Calculated properties

| Crystal | Space group | Functional | Remark | Result |
|---|---|---|---|---|
| NbWMoCr | F-43m | r2SCAN meta-GGA | - | unit cell volume 243.0 Å³; number of atoms in the cell 16 |
| CaAg$_2$Zn$_2$ | I4/mmm, no. 139 | DFT (PBEsol) | - | unit cell volume (Z = 2) 194.3 Å³ |
| Ca$_3$ZnGa$_2$ | Cmmm, no. 65 | r2SCAN meta-GGA | - | unit cell volume 291.8 Å³; number of formula units Z 2 |
| Ba$_2$SrPt | Pnna, no. 52 | r2SCAN meta-GGA | - | unit cell volume (Z = 4) 776.8 Å³ |
| Ba$_2$La$_2$TeS$_3$ | Cm, no. 8 | PET-OMAD-S (machine-learned potential) | - | unit cell volume (16 atoms) 473.2 Å³; volume per atom 29.58 Å³ |
| La$_3$Cd$_2$Sn$_2$ | Immm, no. 71 | r2SCAN meta-GGA | - | unit cell volume 436.1 Å³; number of atoms in the cell 14 |
| PbAl$_2$ZrO$_6$ | P4/mmm, no. 123 | MACE-MPA-0 (machine-learned potential) | - | unit cell volume 105.5 Å³; number of atoms in the cell 10 |
| antifluorite rubidium selenide | - | HSE06 hybrid DFT | - | unit cell volume 524.6 Å³; number of atoms in the cell 12 |
| Li$_3$MnAl$_3$O$_8$ | R$\bar{3}$m, no. 166 | r2SCAN+U | - | unit cell volume (hexagonal axes) 390.6 Å³; number of atoms in the cell 45; volume per atom 8.680 Å³ |
| Zr$_2$TiAu | P4/mmm, no. 123 | PET-OMat-S (machine-learned potential) | - | unit cell volume (Z = 1) 80.42 Å³ |
| La$_5$Pt$_6$ | Cmmm, no. 65 | r2SCAN meta-GGA | - | unit cell volume (Z = 2) 544.9 Å³ |
| FeGa3 | P42/mnm | PET-OMat (a learned potential that was trained on PBE), at its own relaxed structure and not DFT's | - | unit cell volume (16 atoms) 257.1 Å³ |
| HfTiS$_6$ | Pm, no. 6 | HSE06+D3 | - | unit cell volume (8 atoms) 147.8 Å³ |
| Pt$_4$SiGe$_3$ | I4mm, no. 107 | DFT (PBE) | - | unit cell volume (16 atoms) 256.8 Å³ |
| Ba$_2$Eu$_2$Bi$_2$O | I4/mmm, no. 139 | r2SCAN+rVV10 | - | unit cell volume 455.4 Å³; number of atoms in the cell 14; volume per atom 32.53 Å³ |
| PdNiIn4 | P4/mmm | MS-PBEl | - | unit cell volume 124.1 Å³; number of formula units Z 1 |
| GeSb$_2$Te$_4$ (GST124) | R3m, no. 160 | rev-vdW-DF2 | - | unit cell volume (hexagonal axes) 654.7 Å³; number of atoms in the cell 21 |
| Sn3PbSi2 | Imm2 | HISS | - | unit cell volume (Z = 2) 357.9 Å³ |
| KHf$_{20}$Ta$_6$C$_{24}$Se$_4$ | P2/m, no. 10 | r2SCAN meta-GGA | - | unit cell volume (55 atoms) 753.5 Å³; volume per atom 13.70 Å³ |
| AuMnSi | F$\bar{4}$3m, no. 216 | r2SCAN meta-GGA | - | unit cell volume (12 atoms) 214.6 Å³ |
| Gd5Si3 | P63/mcm | optB86b-vdW | - | unit cell volume (Z = 2) 399.7 Å³ |
| FeSe2O5 | Pbcn | r2SCAN+U | - | unit cell volume (32 atoms) 444.8 Å³ |
| Ti$_3$AlB | Pm$\bar{3}$m, no. 221 | DFT (PBE) | - | unit cell volume (Z = 1) 77.82 Å³ |
| NiAgAl$_2$ | R3m, no. 160 | DFT (PBE) | - | unit cell volume (hexagonal axes, 12 atoms) 181.3 Å³ |
| Cu$_2$HfGa | P6$_3$/mmc, no. 194 | DFT (PBEsol) | - | unit cell volume 117.0 Å³; number of atoms in the cell 8 |
| Mg$_5$In | Cmmm, no. 65 | r2SCAN meta-GGA | - | unit cell volume (12 atoms) 268.8 Å³ |
| Ti$_2$CuAl | P4/mmm, no. 123 | EAM (force field) | doubtful: it relaxed to a cell whose proportions differ from the given one's by over 8% | unit cell volume 64.22 Å³; number of formula units Z 1 |
| TaMoSi | P$\bar{6}$2m, no. 189 | r2SCAN meta-GGA | - | unit cell volume 137.1 Å³; number of atoms in the cell 9 |
| pyrite-type magnesium peroxide | - | GAM | - | unit cell volume (12 atoms) 117.1 Å³ |
| Mg3SnSi2N6 | P31m | PET-OMat-S+D3(BJ) (machine-learned potential) | - | unit cell volume 140.4 Å³; number of atoms in the cell 12 |
| MnCoTe$_2$ | Pmma, no. 51 | SevenNet-l3i5 (machine-learned potential) | - | unit cell volume 139.7 Å³; number of formula units Z 2; volume per atom 17.46 Å³ |
| AgSn$_2$ | I4/mcm, no. 140 | DFT (PBEsol) | - | unit cell volume 275.4 Å³; number of atoms in the cell 12; volume per atom 22.95 Å³ |